spinel Ni2CoO4 (space group #227) | r2SCAN | volume of the unit cell 537.0 Å³ | number of atoms in the cell 56
Ca2 Sb2 Se1 Sr2 (space group #139) | PET-OMAD-S (machine-learned potential) | volume of the unit cell 472.6 Å³ | number of formula units Z 2
intermetallic W3Re (space group #223) | PBEsol | volume of the unit cell 124.4 Å³ | number of formula units Z 2
As1 Cs2 I1 Ni1 (space group #46) | LDA | volume of the unit cell 696.8 Å³ | number of atoms in the cell 20 | volume per atom 34.84 Å³
intermetallic TaRhCo2 (space group #123) | SevenNet-0 (machine-learned potential) | volume of the unit cell (Z = 1) 52.48 Å³
Si3CGe2 (space group I-4m2) | PET-OMat-S (machine-learned potential) | volume of the unit cell 208.8 Å³ | number of formula units Z 2
Br1 Cl3 Ti1 (space group #1) | r2SCAN+D3(BJ) | volume of the unit cell (Z = 2) 257.5 Å³
praseodymium copper sulfide (Pr4CuS3) (space group #166) | r2SCAN | volume of the unit cell (hexagonal axes) 603.1 Å³ | number of atoms in the cell 24 | volume per atom 25.13 Å³
BaAgZn2 (space group Cmcm) | r2SCAN | volume of the unit cell 401.4 Å³ | number of atoms in the cell 16 | volume per atom 25.09 Å³
double perovskite Cs2NaYbCl6 | r2SCAN+rVV10 | volume of the unit cell 1172 Å³ | number of formula units Z 4 | volume per atom 29.30 Å³
intermetallic LiAuCu (space group #74) | LDA | volume of the unit cell 181.3 Å³ | number of formula units Z 4
Cd3 Mg2 Se2 Te3 (space group #44) | HSE06 | volume of the unit cell (20 atoms) 638.8 Å³ | volume per atom 31.94 Å³
sodium hexafluorostannate (space group #162) | r2SCAN+D3(BJ)-ATM | volume of the unit cell 119.7 Å³ | number of formula units Z 1
intermetallic YIr4In (space group #216) | PBEsol | volume of the unit cell 410.9 Å³ | number of atoms in the cell 24 | volume per atom 17.12 Å³
RbBe2BO3F2 (space group R32) | PBEsol | volume of the unit cell (hexagonal axes, Z = 3) 339.4 Å³
Au2 Li4 Si1 Sn1 (space group #160) | PBEsol | volume of the unit cell (hexagonal axes) 362.7 Å³ | number of formula units Z 3
beryllium uranium titanium nitride (Be2U2TiN5) (space group #12) | r2SCAN | volume of the unit cell (20 atoms) 208.2 Å³ | volume per atom 10.41 Å³
rock-salt chromium monocarbide | HSE06 | volume of the unit cell (Z = 4) 70.99 Å³
TaNbN (space group P4/nmm) | LDA | volume of the unit cell (Z = 2) 75.90 Å³
zirconium nickel silicide (Zr2Ni2Si) (space group #71) | PET-OMat-S (machine-learned potential) | volume of the unit cell 155.7 Å³ | number of atoms in the cell 10 | volume per atom 15.57 Å³
Cu2 Rb2 Se4 Si1 (space group #21) | r2SCAN+rVV10 | volume of the unit cell (18 atoms) 460.1 Å³
intermetallic TiCuSn (space group #186) | r2SCAN | volume of the unit cell (6 atoms) 100.9 Å³
BaAsPN4 (space group Cc) | PET-MAD-S 1.6 (machine-learned potential) | volume of the unit cell (Z = 4) 402.8 Å³
rock-salt hafnium nitride (space group #225) | r2SCANh | volume of the unit cell 92.32 Å³ | number of atoms in the cell 8